Formula  Space group  Case  Method  Remark  Result  expt.
Ta2VN3  No. 189  -  MACE-MPA-0 (machine-learned potential)  without LO-TO splitting  highest phonon wavenumber at q = 0 (without LO–TO splitting) 601 cm-1  -
zinc-blende AlP  No. 216  -1% uniaxial strain parallel to [111]  GGA-PBEsol  -  bulk modulus 89 GPa  unstrained AlP (F-43m): bulk modulus = 95 GPa
wurtzite InN  P63mc  +2.4% uniaxial strain along [11-20]  GGA-PBEsol  -  bulk modulus 130 GPa  unstrained InN (wurtzite, P63mc): bulk modulus = 140 GPa (X-ray)
CdNiO3  No. 148  -  GGA-PBE  -  formation energy per atom -0.81 eV atom⁻¹  -
WNb3  No. 123  -  r²SCAN  -  minimum optical phonon frequency ω_min at the Γ point (imaginary modes negative) 107.6 cm-1  -
YHBr  No. 166  -  rev-vdW-DF2  -  single-layer E_vac − E_VBM (E_vac − E_F for a metal) 3.54 eV; vacuum level offset ΔE_vac between the two sides of an isolated layer 0.00 eV; computed band gap increase from bulk to freestanding monolayer 0.00 eV; net sheet magnetisation of a free-standing layer 0 μB per nm²  -
LuHg2  No. 139  -  r²SCAN  -  net magnetic moment μ 0.00 μ_B/atom  -
Ba2CaNb3O9  P-3m1  -  r²SCAN  -  intermediate principal plasma energy normalized to the largest 1; average interband ε_2 from 800 to 2500 nm 0.5; mean absorption cross section per unit volume of a small sphere in water at wavelengths from 700 to 1350 nm 51.2 μm² per μm³; mean absorption cross section per unit volume of a small sphere in water at wavelengths from 400 to 700 nm 12.1 μm² per μm³  -
TeF4  No. 19  -  HSE  -  computed smallest direct band-gap energy E_g,dir 5.79 eV  -
Cu2ZnI2Cl4  No. 3  -  HSE  -  computed energy band gap 0.57 eV  -
half-Heusler TiNiGe  -  -  GGA-PBE  -  bulk modulus 145 GPa  -
SbAsTe3  No. 164  -  r²SCAN  -  electron effective mass in the lightest direction 0.12 m_0; maximum directional electron effective mass 0.21 m_0; electron effective mass for density of states calculations 0.67 m_0; vertical energy gap from the conduction band edge to the next band up 0.44 eV; smallest splitting between the lowest and next conduction bands near the conduction band minimum 0.17 eV; effective hole mass m_h* along the direction of smallest mass 0.33 m_0  -